Simulation summary

formula & space group & case & observed & method & result \\
\hline
tetragonal Ba$_5$Mg$_4$Zn$_4$ & I4/m & - & - & DFT (r2SCAN) & energy above hull 30 meV/atom; cohesive energy 1.89 eV/atom; states at Fermi level 0.77 per eV per atom; unenhanced Sommerfeld coefficient 23.5 mJ/(mol K²); density 4.11 g/cm³ \\
cubic InRh$_4$Y & F$\bar{4}$3m & - & - & DFT (r2SCAN) & energy above hull 51 meV/atom; cohesive energy 5.23 eV/atom; states at Fermi level 1.07 per eV per atom; unenhanced Sommerfeld coefficient 15.06 mJ/(mol K²); density 10.05 g/cm³ \\
orthorhombic BiMg$_6$Sn$_3$ & Cmc2$_1$ & - & - & DFT (r2SCAN) & energy above hull 120 meV/atom; cohesive energy 2.37 eV/atom; states at Fermi level 0.34 per eV per atom; unenhanced Sommerfeld coefficient 8.0 mJ/(mol K²); density 4.41 g/cm³; formation energy with spin-orbit coupling -0.138 eV/atom \\
orthorhombic Pd$_3$Pt$_2$Sb & Cmmm & - & - & DFT (r2SCAN) & energy above hull 28 meV/atom; cohesive energy 4.62 eV/atom; states at Fermi level 0.63 per eV per atom; unenhanced Sommerfeld coefficient 8.88 mJ/(mol K²); density 14.54 g/cm³; formation energy with spin-orbit coupling -0.241 eV/atom \\
cubic CoInNiSc & F$\bar{4}$3m & - & - & PBEsol+DMFT & electronic heat capacity coefficient γ 17.476 mJ/(mol K²) \\
hexagonal InPdTi(10$\bar{1}$0) surface & P$\bar{6}$2m & 4.4 Å film & - & PBEsol+DMFT & electronic heat capacity coefficient γ 15.525 mJ/(mol K²) \\
trigonal Al$_2$Ni$_3$PdTi$_2$ & P3m1 & +2% uniaxial strain along [1-100] & - & PBEsol+DMFT & electronic heat capacity coefficient γ 17.872 mJ/(mol K²) \\
monoclinic Hf$_2$N$_4$TaZr & P2/m & - & - & DFT (r2SCAN) & energy above hull 128 meV/atom; cohesive energy 7.37 eV/atom; states at Fermi level 0.34 per eV per atom; unenhanced Sommerfeld coefficient 6.48 mJ/(mol K²); density 12.43 g/cm³; formation energy with spin-orbit coupling -1.671 eV/atom \\
orthorhombic aluminium oxide (Al$_2$O$_3$) & Pbca & - & Al2O3 (corundum, R-3c): heat capacity = 79 J/(mol K) (300 K) & DFT (r2SCAN) & isochoric heat capacity (50 K) 1.5 J/(mol K); isochoric heat capacity (100 K) 13.5 J/(mol K); isochoric heat capacity (200 K) 51.5 J/(mol K); isochoric heat capacity (298 K) 79.0 J/(mol K); isochoric heat capacity (600 K) 110.0 J/(mol K); isochoric heat capacity (1000 K) 119.0 J/(mol K) \\
cubic CSnTi$_3$ & Pm$\bar{3}$m & - & - & DFT (r2SCAN) & lowest optical phonon at the zone centre (negative if imaginary) 168.5 cm⁻¹; mean linear thermal expansion coefficient at 300 K 8.386 10⁻⁶/K; mean Grüneisen parameter at 300 K 1.650; heat capacity at constant pressure at 300 K 111.80 J/(mol K); entropy at 298.15 K 140.20 J/(mol K) \\
cubic GeHf$_3$O$_8$ & P$\bar{4}$3m & - & - & DFT (r2SCAN) & isochoric heat capacity (50 K) 30 J/(mol K); isochoric heat capacity (100 K) 85 J/(mol K); isochoric heat capacity (200 K) 169 J/(mol K); isochoric heat capacity (298 K) 218 J/(mol K); isochoric heat capacity (600 K) 274 J/(mol K); isochoric heat capacity (1000 K) 289 J/(mol K) \\
orthorhombic thulium chromite (TmCrO$_3$) & Pnma & - & - & r2SCAN+U & vibrational entropy (50 K) 5.5 J/(mol K); vibrational entropy (100 K) 21.0 J/(mol K); vibrational entropy (200 K) 57.5 J/(mol K); vibrational entropy (298 K) 91.0 J/(mol K); vibrational entropy (600 K) 165.5 J/(mol K); vibrational entropy (1000 K) 226.0 J/(mol K) \\
orthorhombic CuTeY$_4$ & Pnma & - & - & DFT (r2SCAN) & energy above hull 38 meV/atom; cohesive energy 4.35 eV/atom; states at Fermi level 0.72 per eV per atom; unenhanced Sommerfeld coefficient 10.14 mJ/(mol K²); density 5.64 g/cm³; formation energy with spin-orbit coupling -0.576 eV/atom \\
triclinic AuPd$_8$Si$_2$ & P1 & - & - & DFT (r2SCAN) & energy above hull 70 meV/atom; cohesive energy 4.54 eV/atom; states at Fermi level 0.40 per eV per atom; unenhanced Sommerfeld coefficient 10.3 mJ/(mol K²); density 11.04 g/cm³; formation energy with spin-orbit coupling -0.393 eV/atom \\
trigonal La$_2$Sr & P$\bar{3}$m1 & - & - & DFT (r2SCAN) & energy above hull 68 meV/atom; cohesive energy 3.15 eV/atom; states at Fermi level 0.87 per eV per atom; unenhanced Sommerfeld coefficient 6.18 mJ/(mol K²); density 4.56 g/cm³ \\
Ti3Mo2 & I4/mmm & - & Ti0.6Mo0.4 (alloy, Im-3m): Sommerfeld coefficient = 6.1 mJ/(mol K²) (quenched, nominal composition, low-temperature specific heat) & DFT (r2SCAN) & energy above hull 77 meV/atom; cohesive energy 5.09 eV/atom; states at Fermi level 1.42 per eV per atom; unenhanced Sommerfeld coefficient 16.70 mJ/(mol K²); density 6.87 g/cm³ \\